DFT results

| Crystal | Symmetry | Case | Functional | Result |
|---|---|---|---|---|
| BaSi4O9 | P321 | interstitial Si | r2SCAN, against HSE06's band edges | donor ionization energy 2.47 eV; depth of the defect's deepest level from the nearer band edge 2.68 eV |
| zincite (zinc oxide) | - | point defect Ni(i) | r2SCAN, against HSE06's band edges | donor ionization energy 0.21 eV; depth of the defect's deepest level from the nearer band edge 0.44 eV |
| sinoite (disilicon dinitride oxide) | - | point defect Cl(N) | r2SCAN, against HSE06's band edges | donor ionization energy 3.91 eV; acceptor level above the VBM 4.09 eV; depth of the defect's deepest level from the nearer band edge 2.70 eV |
| Li2Ca2Sn2Te5 | P-3m1 | interstitial H | r2SCAN+rVV10, against HSE06's band edges | donor ionization energy 0.84 eV; acceptor level above the VBM 0.33 eV; depth of the defect's deepest level from the nearer band edge 0.33 eV; ΔE_form(H_i, q = +1) at the VBM 1.53 eV |